Computed values

Formula & Symmetry & System & Functional & Mean isomer shift against CaSnO3 or SnO2 [mm/s] \\
\hline
SrSn$_2$Se$_4$ & No. 62 & 119Sn Mössbauer spectrum & r2SCAN+rVV10 & 2.76 \\
Ni$_{20}$Sn$_3$B$_6$ & No. 225 & 119Sn Mössbauer spectrum & r2SCAN & 1.17 \\